First-principles data

When cubic NiCuBe₂ (Fm3̄m, No. 225) is calculated with r²SCAN, the volume of the unit cell is 145.9 Å³, the number of formula units Z is 4 and the volume per atom is 9.120 Å³.